- Sb2O2(SO4) (P21212): HSE06 high-frequency dielectric constant 3.48, real part of the refractive index 1.87, Δn 0.133, below-bandgap Fresnel reflectance 0.091, electronic polarizability αe 14.5 Å³ per formula unit
- HfTe2S6 (C2/m): r²SCAN and r²SCAN+rVV10 (remark: has imaginary modes) high-frequency dielectric constant 11.5, real part of the refractive index 3.40, Δn 1.600, below-bandgap Fresnel reflectance 0.297, electronic polarizability αe 40.7 Å³ per formula unit, highest polar longitudinal optical phonon frequency 317 1/cm
- Ba4Sb2O (I4mm): r²SCAN and r²SCAN+rVV10 high-frequency dielectric constant 7.94, ionic permittivity 14.1, real part of the refractive index 2.82, Δn 0.077, below-bandgap Fresnel reflectance 0.227, electronic polarizability αe 42.0 Å³ per formula unit
- BaCuSe2O6 (C2/c): HSE06 high-frequency dielectric constant 3.15, real part of the refractive index 1.77, Δn 0.209, below-bandgap Fresnel reflectance 0.078, electronic polarizability αe 16.6 Å³ per formula unit
- AlCl3 (C2/m): r²SCAN and r²SCAN+rVV10 high-frequency dielectric constant 2.98, ionic permittivity 2.44, real part of the refractive index 1.73, Δn 0.097, below-bandgap Fresnel reflectance 0.071, electronic polarizability αe 8.39 Å³ per formula unit [experimental value: refractive index 1.56 (at 589 nm)]
- SnBaTeO6 (P-31c): r2SCAN high-frequency dielectric constant 3.23, ionic permittivity 6.17, real part of the refractive index 1.80, Δn 0.128, below-bandgap Fresnel reflectance 0.081, electronic polarizability αe 14.6 Å³ per formula unit
- GaBi3S6 (Cmc2_1): HSE06 high-frequency dielectric constant 10.5, real part of the refractive index 3.23, Δn 0.094, below-bandgap Fresnel reflectance 0.278, electronic polarizability αe 44.2 Å³ per formula unit
- BaZrB2O6 (R-3): r2SCAN high-frequency dielectric constant 3.28, ionic permittivity 10.2, real part of the refractive index 1.81, Δn 0.146, below-bandgap Fresnel reflectance 0.083, electronic polarizability αe 13.5 Å³ per formula unit
- Ba2AlRuO6 (Fm-3m): HSE06 high-frequency dielectric constant 5.45, real part of the refractive index 2.33, Δn 0.000, below-bandgap Fresnel reflectance 0.160, electronic polarizability αe 17.5 Å³ per formula unit
- Ba2ZnF6 (Cmce): r2SCAN high-frequency dielectric constant 2.51, ionic permittivity 9.94, real part of the refractive index 1.59, Δn 0.003, below-bandgap Fresnel reflectance 0.051, electronic polarizability αe 10.9 Å³ per formula unit
- CdCu2SiSeS3 (Cm): HSE06 high-frequency dielectric constant 6.35, real part of the refractive index 2.52, Δn 0.042, below-bandgap Fresnel reflectance 0.186, electronic polarizability αe 24.3 Å³ per formula unit
- GaInTe3 (Cc): r²SCAN and r²SCAN+rVV10 high-frequency dielectric constant 9.61, ionic permittivity 3.70, real part of the refractive index 3.10, Δn 0.172, below-bandgap Fresnel reflectance 0.262, electronic polarizability αe 29.7 Å³ per formula unit